Within r²SCAN, NbHfCa2As4 (P2/m, monoclinic) is found to have a shear modulus G of 54.4 GPa, an elastic modulus of 134 GPa, a Poisson's ratio of 0.23, a mass density of 6.16 g/cm^3, an incompressibility K of 83.4 GPa and a Ranganathan–Ostoja-Starzewski anisotropy index of 0.87.

L12 Mg3In (Pm-3m) was studied in r²SCAN, where its B0 equals 45 GPa.

Within r2SCAN+rVV10 with HSE06 band edges, a Nb dopant on a W site in tungsten sulfoselenide (WSeS) (P-6m2, hexagonal) (Wyckoff position 1a at (0, 0, 0), chemical potentials most favourable to the defect) (remark: further charges may be stable) is found to have a formation energy (EF = Eg/2) of -0.34 eV.

Pt3Y8Te4Se (R-3m, rhombohedral) was studied in r2SCAN+rVV10 (remark: metallic, and in good metals electrons carry most of the heat), where its B/G equals 2.17, its longitudinal acoustic velocity equals 3.95 km s⁻¹, its shear wave velocity equals 2.11 km s⁻¹, its Debye sound velocity vD equals 2.36 km s⁻¹, its Debye temperature (ΘD) equals 234 K and its minimum phonon thermal conductivity equals 0.51 W/mK.

MgNiO2 (I41/amd) was studied in r2SCAN+U, where its avg. Bader charge (Mg) equals 1.75 e, its avg. Bader charge (Ni) equals 1.26 e and its avg. Bader charge (O) equals -1.51 e.

Within r2SCAN+rVV10, Ra2PoO (P4/nmm, tetragonal) is found to have a calculated band-gap energy of 2.10 eV.

monoclinic lutetium oxide (C2/m, monoclinic) was studied in r²SCAN, where its formation energy equals -3.82 eV/atom. In experiments on Lu2O3 (Ia-3), the formation enthalpy is -452.8 kcal/mol (298 K, combustion calorimetry).

ZnAl4Sb4S (R3m) was studied in GGA-PBEsol, where its average volume per atom equals 27.3 A^3/atom.